Simulation summary

Calculations on CaYTi₂O₆ [P2₁] with r2SCAN+U yield a unit-cell volume (20 atoms) of 228.4 Å³.

Calculations on CsZr₂Br₉ [P2/c] with r2SCAN+rVV10 yield a unit-cell volume of 799.4 Å³ and a number of atoms in the cell of 24.

With r2SCAN+D3(BJ), we obtain for VHfSe₃Te [Pm] a unit-cell volume (Z = 1) of 144.9 Å³.

Calculations on Sr₂Ga(PO₄)(OH)₄ [I4̄] with r²SCAN yield a unit-cell volume of 361.9 Å³, a number of formula units Z of 2 and a volume per atom of 11.31 Å³.